Calculated properties

Q: What does PBE give for SiGe3 [P-4m2]?
A: The volume of the unit cell is 91.45 Å³ and the number of formula units Z is 1.

Task: estimate the r2SCAN result for ErB2C2 [P4/mbm].
Answer: volume of the conventional unit cell 99.10 Å³, number of formula units Z 2 and volume per atom 9.910 Å³

Task: estimate the GFN1-xTB (tight binding) result for CGeSi4 [Imm2].
Answer: conventional cell volume 217.1 Å³ and number of atoms in the cell 12

Q: What does rev-vdW-DF2 give for C5P4 [R3c]?
A: The cell volume (hexagonal axes, 54 atoms) is 1117 Å³.

Q: What does MACE-MPA-0 (machine-learned potential) give for PbSnSeTe [P4/mmm]?
A: The unit-cell volume is 127.3 Å³ and the number of atoms in the cell is 4.

Task: estimate the PBEsol result for Ga6Al2PAs7 [P3m1].
Answer: cell volume 358.8 Å³ and number of formula units Z 1

Task: estimate the PBEsol result for the Ta-Pd-Zn compound Ta3PdZn2 [P4/mmm].
Answer: unit-cell volume 93.33 Å³ and number of atoms in the cell 6

Q: What does r2SCAN+rVV10 give for TlGe3SbTe5 [R3m]?
A: The unit-cell volume (hexagonal axes, Z = 3) is 882.3 Å³.

Q: What does r2SCAN+rVV10+SOC give for the niobium titanium carbide Nb2Ti2C3 [R3m]?
A: The volume of the unit cell (hexagonal axes) is 250.8 Å³ and the number of formula units Z is 3.

Q: What does PBEsol give for Mg2CdZn2Se5 [I-4m2]?
A: The unit cell volume is 498.9 Å³, the number of atoms in the cell is 20 and the volume per atom is 24.94 Å³.

Q: What does r2SCAN give for CaZnSn2 [Cmcm]?
A: The volume of the conventional unit cell (Z = 4) is 411.8 Å³.

Task: estimate the r2SCAN+U result for manganese trifluoride [P4/m].
Answer: conventional cell volume (40 atoms) 589.6 Å³

Task: estimate the PBE+U result for the manganese zinc iron oxide MnZn3Fe8O16 [P-4m2].
Answer: unit cell volume (Z = 1) 313.9 Å³

Q: What does SevenNet-l3i5 (machine-learned potential) give for the iron cobalt germanide FeCoGe4 [Cmmm]?
A: The cell volume is 202.9 Å³ and the number of formula units Z is 2.

Task: estimate the HSE06 result for the barium strontium silver sulfide Ba3SrAg4S6 [Cm].
Answer: volume of the conventional unit cell 706.7 Å³, number of formula units Z 2 and volume per atom 25.24 Å³

Task: estimate the PBEsol result for FeNiB2 [Pmc21].
Answer: volume of the conventional unit cell 61.41 Å³ and number of formula units Z 2

Q: What does PBEsol give for Hg2MgSSe2 [P-3m1] (remark: doubtful)?
A: The volume of the unit cell (Z = 1) is 128.3 Å³.

Q: What does RPBE give for HfTiZr2O8 [Immm]?
A: The cell volume is 303.5 Å³ and the number of formula units Z is 2.

Q: What does LDA give for the indium scandium nitride InScN2 [P-3m1]?
A: The unit-cell volume is 108.2 Å³ and the number of formula units Z is 2.

Q: What does AM05 give for ReNbB2 [Amm2]?
A: The unit cell volume (Z = 2) is 83.24 Å³ and the volume per atom is 10.40 Å³.

Task: estimate the r2SCAN+rVV10 result for the potassium palladium mercury chloride K2PdHg2Cl8 [C2/m].
Answer: volume of the unit cell (26 atoms) 668.1 Å³

Q: What does r2SCAN give for the Sc-Mg-Rh compound Sc4Mg3Rh [P4/mmm]?
A: The cell volume is 172.7 Å³, the number of formula units Z is 1 and the volume per atom is 21.59 Å³.

Q: What does PBEsol give for V2CP [P4/mmm]?
A: The volume of the unit cell (Z = 1) is 44.56 Å³ and the volume per atom is 11.14 Å³.

Q: What does PBEsol give for the Cr-Co compound Cr3Co [Cmcm] (remark: doubtful)?
A: The unit cell volume (Z = 4) is 177.4 Å³.

Q: What does HSE06 give for the La-Zr-Bi-Pb compound La2Zr2BiPb [Imma]?
A: The volume of the unit cell is 709.3 Å³ and the number of formula units Z is 4.

Q: What does r2SCAN+rVV10 give for WRh2Cu [I4/mmm]?
A: The volume of the unit cell (Z = 2) is 108.1 Å³.

Task: estimate the vdW-DF3-opt2 result for mercuric selenide [P42/mnm].
Answer: cell volume 252.0 Å³ and number of formula units Z 4

Task: estimate the r2SCAN result for the lithium copper silver oxide Li10CuAgO8 [C2/m].
Answer: cell volume V 388.4 Å³, number of atoms in the cell 40 and volume per atom 9.709 Å³

Q: What does r2SCAN give for the yttrium scandium indium nitride YScInN3 [C2/m]?
A: The conventional cell volume (Z = 4) is 311.4 Å³.

Task: estimate the r2SCAN result for BeC7N2 [I-4m2].
Answer: cell volume (Z = 2) 116.6 Å³ and volume per atom 5.830 Å³

Q: What does EAM (force field) give for Ta11W [Cmmm]?
A: The unit cell volume (Z = 2) is 426.9 Å³ and the volume per atom is 17.79 Å³.

Q: What does PBEsol give for SiGe [Pmma]?
A: The volume of the conventional unit cell (4 atoms) is 85.10 Å³.